crystal & theory & remark & specific heat capacity in the harmonic approximation at 500 K [J/g·K] & specific heat capacity in the harmonic approximation at 600 K [J/g·K] \\
\hline
amorphous Co82B18 & r2SCAN meta-GGA & a learned potential made the glass & 0.469 & 0.477 \\